1. Ga7Mg12Ba2 (space group P-3): r2SCAN meta-GGA electrons per atom (filled shells, Ba 5p) 6.0, band centre from the Fermi level (filled shells, Ba 5p) -13.62 eV, electrons per atom (filled shells, Ga 4s) 1.7, band centre from the Fermi level (filled shells, Ga 4s) -6.14 eV, electrons per atom (filled shells, Ga 4p) 3.6, band centre from the Fermi level (filled shells, Ga 4p) -1.82 eV
2. yttrium monoxide (space group Pmmn): r2SCAN meta-GGA nearest neighbours (Y–O) 2.22 Å
3. amorphous Te-Ge-As-Se (21 at.% Ge, 18 at.% As and 14 at.% Se, balance Te): r²SCAN+rVV10 (remark: a learned potential made the glass; its conductivities tend to be high) Cahill-Pohl minimum thermal conductivity at 300 K 0.26 W/(m K), Cahill-Pohl minimum thermal conductivity at high temperature 0.26 W/(m K), longitudinal speed of sound 2.29 km/s, transverse speed of sound 1.26 km/s
4. magnesium phosphide (space group Ia-3): r²SCAN+rVV10 net magnetic moment 0.00 μB/atom
5. Cu2BaS2 (space group I4/mmm): HSE06 hybrid DFT computed band gap 1.45 eV; vs observed: Cu2BaS2 (α, Pnma): band gap 2.3 eV
6. MoSeS (space group P-3m1), holes: r²SCAN with spin–orbit coupling (remark: The undoped crystal's own electrons and holes change the coefficient by 10 μV/K or more up to 10¹⁹ per cm³ at 900 K, and the second set's often at heavier doping and lower temperature too. Those values hang on the gap, and on giving electrons and holes the same relaxation time. r2SCAN usually makes a gap too narrow. HSE06 gives these bands a gap of 1.29 eV) Seebeck coefficient at 600 K (doping 1e+18 per cm³) 577 μV/K, Seebeck coefficient at 600 K (doping 1e+19 per cm³) 383 μV/K, Seebeck coefficient at 600 K (doping 1e+20 per cm³) 191 μV/K, Seebeck coefficient at 600 K (doping 1e+21 per cm³) 37 μV/K
7. MnYGe3 (space group P63/mmc): r2SCAN meta-GGA unscreened plasma energy of free electrons 3.64 eV, least unscreened plasma energy over polarisations 3.28 eV, lowest plasmon 16.70 eV, sunlight absorbed by an opaque piece 42 %, daylight through a 10 nm film 20 %, width of hyperbolic range 0.00 eV
8. Fr2NpAs2O8 (space group I41/amd): r²SCAN+U nearest neighbours (As–O) 1.69 Å, nearest neighbours (Np–O) 2.35 Å, nearest neighbours (Fr–O) 3.03 Å
9. Ti5Mn4Ag (space group P4/mmm), (001) surface: r2SCAN meta-GGA surface energy 1.25 J/m2
10. ZnBrCl (space group Cmc21): HSE06 hybrid DFT computed band gap 4.97 eV
11. largely disordered Pb3La/Al2O3 gate stack: r²SCAN with HSE06 band edges (remark: a learned potential made the glass; doubtful) hole barrier 4.80 eV
12. TiSbSe4 (space group C2/m), 2D sheet, N = 3 layers: rVV10 (remark: doubtful) cleavage energy 0.43 J/m2
13. MoSr3O6 (space group P21/c), F-on-O substitution (F(O)), 4e (0.4, 0.24, 0.06): r²SCAN with HSE06 band edges (remark: further charges may be stable) unpaired electrons (charge +1) 0.00, unpaired electrons (charge 0) 1
14. AlNiCoHf (space group F-43m): r²SCAN with spin–orbit coupling orbital moments (spins along a, Co) 0.053 μB, orbital moments (spins along a, Ni) 0.043 μB
15. Fm-3m Co2FeAl(111) on P63/mmc WSe2(0001): r²SCAN+rVV10 shortest distance across 2.40 Å, interface dipole -0.16 eV
16. ZnPd4Sr2Sb3 (space group P-4m2), antimony-121 Mössbauer spectra: r2SCAN meta-GGA mean isomer shift against InSb 1.39 mm/s